DFT results

[r²SCAN] MnBAsO in Pmc21: total spin moment = 0.00 μB per formula unit
[r²SCAN] Rb2InGe4As7 in Cm: total spin moment = 0.00 μB per formula unit